Simulation summary

DFT-HSE06 run on GeSb4SiO7(BO3)2 in P1 finished: conventional cell volume = 467.0 Å³, number of atoms in the cell = 21
DFT-r2SCAN run on hexagonal LiCaP in No. 187 finished: conventional cell volume = 59.61 Å³, number of atoms in the cell = 3
PET-OMat-S (machine-learned potential) run on hexagonal Hf2Ta2Al3 in No. 191 finished: cell volume = 124.6 Å³, number of formula units Z = 1
r2SCAN+U run on scheelite-type barium tungstate finished: volume of the unit cell = 404.2 Å³, number of formula units Z = 4, volume per atom = 16.84 Å³
HSE06+D3 run on orthorhombic calcium tantalum oxynitride (CaTaO2N) in No. 19 finished: unit cell volume = 238.4 Å³, number of formula units Z = 4
DFT-r2SCAN run on tetragonal CaCdF4 in No. 123 finished: conventional cell volume (Z = 1) = 79.41 Å³, volume per atom = 13.23 Å³
DFT-r2SCAN run on MoWGe4 in Cmmm finished: volume of the conventional unit cell = 180.7 Å³, number of formula units Z = 2
CHGNet 0.3.0 (machine-learned potential) run on cubic Cs2KScI6 in No. 225 finished: unit cell volume (Z = 4) = 1994 Å³